2H-tungsten diselenide (space group #194), uniaxially strained by -0.5% along [11-20] by PBEsol on HSE06 bands with spin–orbit coupling → directionally averaged hole mobility at 300 K 425.6 cm²/Vs, μ_p (∥ stress, 300 K) 467.3 cm²/Vs, 300 K mobility of holes averaged over directions perpendicular to the stress 404.7 cm²/Vs; vs measured: WSe2 (P63/mmc): hole mobility 200 cm²/(V s) (single crystal, 1e+17 carriers per cm³, p-type, as-grown)